| Compound | Symmetry | Theory | Remark | Result |
|---|---|---|---|---|
| YCo3ZnB | P6/mmm | DFT (r2SCAN) | the magnetic order is undecided | magnetic moment per formula unit 2.19 μB |
| FeMoO4Cl | P4/nmm, No. 129 | r²SCAN+U | - | total magnetic moment 0.00 μB per formula unit |
| Sr-Ni-Au compound SrNi4Au8 | I4/mmm, No. 139 | DFT (r2SCAN) | - | net moment per formula unit 0.00 μB |
| KMoCl6 | R-3 | v2-sregTM | another spin order may be lower | total spin moment per formula unit 1.00 μB |
| TiWN3 | Imm2 | DFT (r2SCAN) | - | total magnetic moment per formula unit 0.00 μB |
| barium platinum telluride (Ba2PtTe) | Fm-3m, No. 225 | r²SCAN+rVV10 | - | net magnetic moment 0.00 μB/formula unit |
| Co-Ni-Cu compound Co2NiCu | Cm, No. 8 | DFT (LDA) | another spin order may be lower | net moment 3.48 μB/formula unit |
| CaGeO3 perovskite | Pnma, No. 62 | DFT (r2SCAN) | - | magnetic moment per formula unit 0.00 μB |
| Ti2Ni | Fd-3m | DFT (LDA) | - | total spin moment 0.00 μB/formula unit |
| LiMgPdSn-type MnFeCoSi | - | DFT (r2SCAN) | - | magnetic moment 4.0 μB/formula unit |
| Co-Ni-Li compound CoNi12Li3 | P4/mmm, No. 123 | PBEsol+SOC | another spin order may be lower | total magnetic moment per formula unit 8.00 μB |
| Ba6ZrO8 | Fm-3m | r²SCAN+rVV10 | - | net magnetic moment 0.00 μB/formula unit |
| Al3NTe3 | Cm, No. 8 | r²SCAN+rVV10 | - | net magnetic moment per f.u. 0.00 μB |
| CrSbO5 | C2/c, No. 15 | r²SCAN+U | - | total spin moment per formula unit 0.00 μB |
| potassium lanthanum technetium oxide (KLaTcO4) | P4/nmm, No. 129 | DFT (r2SCAN) | - | magnetic moment per formula unit 0.00 μB |
| copper aluminum gallium oxide (CuAlGaO4) | Imma, No. 74 | SOGGA | another spin order may be lower | total spin moment 1.00 μB/formula unit |
| CuNiTe | P4/nmm | DFT (r2SCAN) | - | total magnetic moment 0.00 μB/formula unit |
| Y3Mn2As2F7 | Imm2, No. 44 | r²SCAN+U | - | net magnetic moment 0.00 μB per formula unit |
| thallium gallium oxide (TlGaO3) | P63/mmc, No. 194 | DFT (r2SCAN) | - | total spin moment per formula unit 0.00 μB |
| MnP-type NiGe | - | DFT (r2SCAN) | - | total spin moment 0.00 μB/formula unit |
| Ti-Hg compound TiHg | P4/mmm, No. 123 | MVS | doubtful; other calculations of this phase find no net moment | magnetic moment 1.19 μB/formula unit |
| Y-Zr-Re-Os compound YZrRe3Os | P63mc, No. 186 | DFT (r2SCAN) | - | net magnetic moment 0.00 μB/formula unit |
| Hg3Cd8RuTe8Se4 | Cm | r²SCAN+rVV10 | the magnetic order is undecided | magnetic moment 4.00 μB/formula unit |
| rubidium copper hafnium telluride (RbCuHf2Te5) | Cmcm, No. 63 | DFT (r2SCAN) | - | net magnetic moment 0.00 μB per formula unit |
| barium palladium telluride (Ba2PdTe2) | Ibam, No. 72 | DFT-PBE | - | total spin moment 0.00 μB per formula unit |
| rubidium lead sulfide (Rb2Pb2S3) | C2/c, No. 15 | r²SCAN+rVV10 | - | magnetic moment per formula unit 0.00 μB |
| L12 Fe3Ni | Pm-3m, No. 221 | DFT-PBEsol | doubtful | net moment 7.43 μB/formula unit |
| silver lutetium gold chloride (AgLuAu2Cl6) | P-1, No. 2 | DFT (r2SCAN) | - | net magnetic moment per f.u. 0.00 μB |
| monoclinic RbH2PO4 | P21/m, No. 11 | r²SCAN+rVV10 | - | magnetic moment per formula unit 0.00 μB |
| Li2MgF4 | Pbam | r²SCAN+rVV10 | - | magnetic moment 0.00 μB per formula unit |
| thallium copper fluoride (Tl3CuF6) | I4/mmm, No. 139 | r²SCAN+U | - | net magnetic moment 0.00 μB per formula unit |
| barium rhodium hydride (Ba2RhH5) | I4mm, No. 107 | DFT (r2SCAN) | - | net moment per formula unit 0.00 μB |